* monoclinic Ta2TiCN2 in Pm: PBEsol cell volume V (Z = 1) 66.62 Å³
* monoclinic Al2Te2Se in Cc: r²SCAN+rVV10 cell volume V (20 atoms) 598.4 Å³
* hcp Zn in P63/mmc: PET-OMat-S (machine-learned potential) (remark: doubtful: it relaxed to a cell whose proportions differ from the given one's by over 8%) volume of the unit cell 30.13 Å³, number of atoms in the cell 2
* BaMg9Ag2 in I41/amd: r2SCAN cell volume 1152 Å³, number of atoms in the cell 48, volume per atom 23.99 Å³
* monoclinic U3NpOs2 in Cm: r2SCAN volume of the conventional unit cell 220.6 Å³, number of atoms in the cell 12
* rhombohedral Y2Zr4C5F2 in R-3m: r²SCAN+rVV10 volume of the conventional unit cell (hexagonal axes, Z = 3) 530.0 Å³, volume per atom 13.59 Å³
* SrBiFeZrO6 in R3: PBEsol (remark: not the ground state) unit cell volume (hexagonal axes, Z = 3) 393.0 Å³, volume per atom 13.10 Å³
* orthorhombic MgSn2S2Se in Immm: SevenNet-l3i5 (machine-learned potential) unit cell volume (Z = 2) 282.2 Å³
* tetragonal HgCdZn2Te4 in I-4: r²SCAN+rVV10 unit cell volume 498.7 Å³, number of formula units Z 2
* Na3PO4 in I-42m: HSE06 unit cell volume (16 atoms) 218.1 Å³
* tetragonal Li4OCl2 in I4/mmm: PBEsol+D3 cell volume (14 atoms) 179.7 Å³, volume per atom 12.84 Å³
* tetragonal BaAu2O2 in I4_1/amd: PET-OMat-S (machine-learned potential) volume of the conventional unit cell 394.8 Å³, number of formula units Z 4
* rhombohedral ordered Al0.8Ga0.2N in R3m: PET-MAD-S 1.6+D3(BJ) (machine-learned potential) unit cell volume (hexagonal axes) 315.8 Å³, number of atoms in the cell 30
* Nb4Ge3 in Pbam: r2SCAN volume of the conventional unit cell (70 atoms) 1163 Å³, volume per atom 16.62 Å³
* tetragonal Cs2Ba2BiSb in P-4m2: PBEsol cell volume V 614.9 Å³, number of atoms in the cell 12, volume per atom 51.24 Å³
* monoclinic Hf3Ta3W2C8 in P2/m: MACE-MPA-0 (machine-learned potential) volume of the unit cell 182.8 Å³, number of atoms in the cell 16